## SnAg2Cu2Sb (P4mm)
HISS+SOC results
cell volume: 110.2 Å³
number of atoms in the cell: 6

## TaSm3O4Br6 (P6_3/m)
r2SCAN+rVV10 results
conventional cell volume: 599.5 Å³
number of atoms in the cell: 28